Calculations on Ba4Pd3PtTe4 in C2 with PBEsol yield a mean distance from Pd to its 3 nearest neighbours of 2.664 Å and a mean distance from Pt to its 3 nearest neighbours of 2.668 Å.